Calculated properties

Within r²SCAN+rVV10, PtBiO₄ in Pna2₁ is found to have a total spin moment per formula unit of 0.00 μB. Within r2SCAN meta-GGA, Ba₂₁OSe₆S₈F₁₂ in Cm is found to have a total magnetic moment of 0.00 μB per formula unit. RbInO2 in Pna21 was studied in r2SCAN meta-GGA, where its magnetic moment per formula unit equals 0.00 μB. Within HSE06 hybrid DFT, AcNaFr₂Cl₆ in R3̄ is found to have a net moment of 0.00 μB/formula unit. Within HSE06 hybrid DFT, Ni2IrO5 in P-1 is found to have a magnetic moment of 1.00 μB per formula unit. AgTbLa₂ in I4/mmm was studied in GGA-PBEsol (remark: another spin order may be lower), where its total magnetic moment equals 6.08 μB per formula unit. Within r2SCAN meta-GGA, Be₂Ni₃Mg in P4/mmm is found to have a total spin moment of 0.00 μB/formula unit. Fe3Pt6Cu in P21/m was studied in r2SCAN meta-GGA, where its total spin moment equals 11.80 μB per formula unit. Al₃MgTe₄I in P3̄m1 was studied in r²SCAN+rVV10, where its magnetic moment equals 0.00 μB per formula unit. Pa2Mo2O11 in R-3m was studied in r2SCAN meta-GGA, where its magnetic moment equals 0.00 μB/formula unit. EuNaPO₄ in Cmcm was studied in r2SCAN meta-GGA, where its total spin moment equals 7.0 μB/formula unit. Within r2SCAN meta-GGA, Os₂NiO₆ in P4₂/mnm is found to have a net magnetisation per formula unit of 0.00 μB. Within r²SCAN+rVV10, Rb3Bi2NpTe6 in C2/m is found to have a total magnetic moment of 0.00 μB/formula unit. Al₂CoPd₆ in Fmmm was studied in PBEsol+SOC (remark: another spin order may be lower), where its total spin moment equals 2.24 μB/formula unit. Be₃AgNi₈Si₄ in Pm3̄m was studied in r2SCAN meta-GGA, where its magnetic moment per formula unit equals 0.00 μB. Be₃Fe in P4/mmm was studied in PBEsol+SOC (remark: not the ground state), where its total spin moment equals 0.00 μB per formula unit. manganese distannide in I4/mcm was studied in optB88-vdW (remark: other calculations of this phase find no net moment), where its magnetic moment per formula unit equals 2.53 μB. Within r²SCAN+rVV10, iron thiophosphate in C2/m is found to have a net magnetic moment of 0.00 μB/formula unit. Within r2SCAN meta-GGA, Cr₂PbO₅ in P2₁/m (remark: not the ground state) is found to have a total spin moment of 0.00 μB per formula unit. TiCu₃Cs₂F₁₂ in P2₁/c was studied in r²SCAN+U, where its magnetic moment equals 0.00 μB/formula unit. IrCd₈Ag₁₆Si₇O₃₂ in P1 was studied in r2SCAN meta-GGA, where its magnetic moment equals 0.00 μB per formula unit. Within r2SCAN meta-GGA, Al₂TmGe₂ in P3̄m1 (remark: 4f moments left out) is found to have a magnetic moment of 0.00 μB/formula unit. tantalum oxide trifluoride in Immm was studied in r²SCAN+rVV10, where its magnetic moment equals 0.00 μB per formula unit. Ir₂FeMg in Fm3̄m was studied in r2SCAN meta-GGA, where its total magnetic moment equals 4.18 μB/formula unit.